Simulation summary

1. Sc3Te2Se2 (#2), Ga at the Sc position (Ga(Sc)) (next to 3 Se and 3 Te), 1 in every 12 substituted: r2SCAN meta-GGA mean density of states in a window of roughly ±0.4 eV centred on EF 0.296 states/eV per atom